First-principles data

formula	symmetry	case	method	remark	γ_surf [J/m^2]
U3TiGe5(10-10) surface	P6_3/mcm, No. 193	-	r²SCAN	-	1.3
Pd8Au	I4/mmm	(100) surface, 4.1 Å film	GGA-PBEsol	-	2.0
Ca6NiGe5(001) surface	P2_1/m, No. 11	no spin	GGA-PBEsol	-	0.5
BaRh2Si2(110) surface	P2_1/c, No. 14	-	r²SCAN	-	1.0
Ru2PtNiAl4	P4/mmm	(110) surface, 4.3 Å film	r2SCAN+rVV10	-	2.4
La2PdGa	P4/mmm	(110) surface, 7.7 Å film	PET-OMat-S (machine-learned potential)	-	0.7
TlAgTe(100) surface	Pnma, No. 62	Tl termination above Ag	r2SCAN+rVV10	-	0.4
kullerudite (nickel diselenide)	-	(001)-oriented surface, 3.6 Å film	DFT-LDA	doubtful: it includes the strain energy of another functional's geometry	0.5
PbCrO(BO3)	Pnma, No. 62	(101)-oriented surface, B termination above Pb	r2SCAN+U	-	0.8
Fe8Co2Ga(10-1) surface	C2/m, No. 12	-	r²SCAN	-	2.3
Na6Cd9TiSn2O18	C2	(102) surface	r²SCAN	-	0.7
Sc3AlC4	Immm	(001) surface	r²SCAN	-	1.9
kesterite Cu2ZnSiTe4(101) surface	-	-	r2SCAN+rVV10	-	0.5
Cd31SnSe24S8(121) surface	Cm, No. 8	-	r²SCAN	-	0.5
LiSc16Co24Ir7	C2/m	(110) surface	r²SCAN	-	2.1
Ta5B6	Cmmm	(101) surface	r²SCAN	-	3.1